When HgGa<sub>4</sub>Sb<sub>4</sub>Te (R3m, No. 160) is calculated with r²SCAN+rVV10, the dE_g/dP is 120 meV/GPa, the calculated ∂E<sub>g</sub>/∂(ln V) is -6.36 eV, the calculated dE_g^dir/d ln V is -6.36 eV and the bulk modulus B is 52.9 GPa.
When BaCuScTe2Se (Cmcm) is calculated with r²SCAN+rVV10, the dE_g/dP is -44.4 meV/GPa, the calculated ∂E<sub>g</sub>/∂(ln V) is 2.24 eV, the calculated dE_g^dir/d ln V is 1.41 eV and the bulk modulus B is 50.5 GPa.
When LaCuMgTe3 (P21/m) is calculated with r²SCAN+rVV10, the dE_g/dP is -30.6 meV/GPa, the calculated ∂E<sub>g</sub>/∂(ln V) is 1.41 eV, the calculated dE_g^dir/d ln V is 0.90 eV and the bulk modulus B is 46.2 GPa.
When Rb<sub>2</sub>CrH<sub>5</sub> (P4/mmm, No. 123) is calculated with r²SCAN, the dE_g/dP is 24.3 meV/GPa, the calculated ∂E<sub>g</sub>/∂(ln V) is -0.49 eV, the calculated dE_g^dir/d ln V is -0.61 eV, the relative change in magnetic moment per unit volumetric strain, (dM/M)/(dV/V) is 0.09 and the bulk modulus B is 20.0 GPa.
When Bi<sub>4</sub>GeTe<sub>6</sub>S (P-3m1, No. 164) is calculated with r²SCAN+rVV10, the dE_g/dP is -72.5 meV/GPa, the calculated ∂E<sub>g</sub>/∂(ln V) is 2.15 eV, the calculated dE_g^dir/d ln V is 2.15 eV and the bulk modulus B is 29.7 GPa.
When Na<sub>2</sub>Co<sub>2</sub>(C<sub>2</sub>O<sub>4</sub>)<sub>3</sub>·2H<sub>2</sub>O (P2<sub>1</sub>/c, No. 14) is calculated with r²SCAN+U+rVV10, the dE_g/dP is -37.6 meV/GPa, the calculated ∂E<sub>g</sub>/∂(ln V) is 1.03 eV, the calculated dE_g^dir/d ln V is 1.01 eV, the relative change in magnetic moment per unit volumetric strain, (dM/M)/(dV/V) is -0.01 and the bulk modulus B is 27.4 GPa.
When SrFeCr2O8 (C2/m) is calculated with r²SCAN+U, the dE_g/dP is -39.8 meV/GPa, the calculated ∂E<sub>g</sub>/∂(ln V) is 2.73 eV, the calculated dE_g^dir/d ln V is 2.24 eV, the relative change in magnetic moment per unit volumetric strain, (dM/M)/(dV/V) is -0.15 and the bulk modulus B is 68.6 GPa.
When chalcopyrite LiGaTe2 (I-42d) is calculated with r²SCAN+rVV10, the dE_g/dP is -39.9 meV/GPa, the calculated ∂E<sub>g</sub>/∂(ln V) is 1.26 eV, the calculated dE_g^dir/d ln V is -3.47 eV and the bulk modulus B is 31.5 GPa.